{"formula": "AuIn4", "sg": "P4/mcc", "xc": "r2SCAN+rVV10", "density [g/cm³]": 8.93, "cohesive energy [eV/atom]": 2.98, "states at Fermi level [per eV per atom]": 0.363}
{"formula": "MnRh2", "sg": "Pnma", "xc": "DFT-r2SCAN", "density [g/cm³]": 10.51, "energy above competing phases [meV/atom]": 56, "cohesive energy [eV/atom]": 4.94, "states at Fermi level [per eV per atom]": 0.98}
{"formula": "CaIn5N2", "sg": "P-3m1", "xc": "r2SCAN+rVV10", "density [g/cm³]": 6.70, "energy above competing phases [meV/atom]": 25, "cohesive energy [eV/atom]": 3.50, "states at Fermi level [per eV per atom]": 0.14}
{"formula": "Ca3U2O9", "sg": "C2/c", "xc": "r2SCAN+rVV10", "density [g/cm³]": 5.84, "energy above competing phases [meV/atom]": 129, "cohesive energy [eV/atom]": 6.53}
{"formula": "Hf2AsTe4Br", "sg": "Pmm2", "xc": "rev-vdW-DF2", "density [g/cm³]": 7.67, "states at Fermi level [per eV per atom]": 0.348}
{"formula": "Ge5Te4Se", "sg": "R3m", "xc": "r2SCAN+D4", "density [g/cm³]": 5.86}
{"formula": "YCo3Zn2", "sg": "P6/mmm", "xc": "DFT-r2SCAN", "density [g/cm³]": 7.46, "energy above competing phases [meV/atom]": 56, "cohesive energy [eV/atom]": 3.71, "states at Fermi level [per eV per atom]": 0.34}
{"formula": "BaZnBi2", "sg": "I4/mmm", "xc": "DFT-r2SCAN", "density [g/cm³]": 7.95, "energy above competing phases [meV/atom]": -2, "cohesive energy [eV/atom]": 2.63, "states at Fermi level [per eV per atom]": 0.15, "measured": "density 7.98 g/cm³ (SrZnBi2 type, single crystal, X-ray density, X-ray diffraction)"}
{"formula": "La2Pt2Al", "sg": "P4/mbm", "xc": "DFT-r2SCAN", "density [g/cm³]": 9.70, "energy above competing phases [meV/atom]": 124, "cohesive energy [eV/atom]": 5.62, "states at Fermi level [per eV per atom]": 0.68}
{"formula": "Ba7Mn16P16", "sg": "P4/mmm", "xc": "DFT-r2SCAN", "density [g/cm³]": 4.60, "energy above competing phases [meV/atom]": 29, "cohesive energy [eV/atom]": 4.05, "states at Fermi level [per eV per atom]": 0.33}
{"formula": "WOs2B", "sg": "Pnma", "xc": "DFT-r2SCAN", "density [g/cm³]": 19.21, "energy above competing phases [meV/atom]": 94, "cohesive energy [eV/atom]": 7.70, "states at Fermi level [per eV per atom]": 0.52}
{"formula": "ScGeSbO6", "sg": "P-31c", "xc": "DFT-r2SCAN", "density [g/cm³]": 5.58, "cohesive energy [eV/atom]": 5.34}
{"formula": "ScZn2", "sg": "P6_3/mmc", "xc": "DFT-r2SCAN", "density [g/cm³]": 5.89, "energy above competing phases [meV/atom]": 18, "cohesive energy [eV/atom]": 2.71, "states at Fermi level [per eV per atom]": 0.75}
{"formula": "FeNi3H", "sg": "Pm-3m", "xc": "DFT-r2SCAN", "density [g/cm³]": 8.46, "energy above competing phases [meV/atom]": 46, "cohesive energy [eV/atom]": 4.25, "states at Fermi level [per eV per atom]": 0.29}
{"formula": "SrRh3Ga2", "sg": "P6/mmm", "xc": "DFT-PBEsol", "density [g/cm³]": 8.56, "states at Fermi level [per eV per atom]": 0.49}
{"formula": "CsOsTeO6", "sg": "P-4m2", "xc": "r2SCAN+rVV10", "density [g/cm³]": 6.91, "energy above competing phases [meV/atom]": -28, "cohesive energy [eV/atom]": 4.62}
{"formula": "Zr2Al", "sg": "P6/mmm", "xc": "DFT-PBE", "density [g/cm³]": 5.57, "energy above competing phases [meV/atom]": 334, "cohesive energy [eV/atom]": 5.32, "states at Fermi level [per eV per atom]": 0.87, "measured": "Zr2Al (phase not stated): density 5.654 g/cm³ (X-ray density)"}
{"formula": "Ca2Hg3In3", "sg": "Im-3m", "xc": "DFT-r2SCAN", "density [g/cm³]": 8.46, "energy above competing phases [meV/atom]": 48, "states at Fermi level [per eV per atom]": 0.48}
{"formula": "ScNiPH", "sg": "P-6m2", "xc": "DFT-r2SCAN", "density [g/cm³]": 4.99, "energy above competing phases [meV/atom]": -38, "cohesive energy [eV/atom]": 4.60, "states at Fermi level [per eV per atom]": 0.21}
{"formula": "NO2", "sg": "R3m", "xc": "r2SCAN+D4", "density [g/cm³]": 2.00, "measured": "NO2 (solid, Im-3): density 1.979 g/cm³ (78 K)"}
{"formula": "CdMn3O4", "sg": "P-43m", "xc": "r2SCAN+U", "density [g/cm³]": 5.06, "energy above competing phases [meV/atom]": 42}
{"formula": "matlockite-type BaBrF", "xc": "DFT-PBE", "density [g/cm³]": 5.01, "energy above competing phases [meV/atom]": -42, "cohesive energy [eV/atom]": 4.59, "measured": "density 4.96 g/cm³ (291 K)"}
{"formula": "BiSbTeSe2", "sg": "R3m", "xc": "r2SCAN+rVV10", "density [g/cm³]": 6.83, "energy above competing phases [meV/atom]": 51, "cohesive energy [eV/atom]": 2.92}
{"formula": "RuRhSb2", "sg": "P2_1/m", "xc": "DFT-r2SCAN", "density [g/cm³]": 10.00, "energy above competing phases [meV/atom]": -1, "cohesive energy [eV/atom]": 4.57, "states at Fermi level [per eV per atom]": 0.20}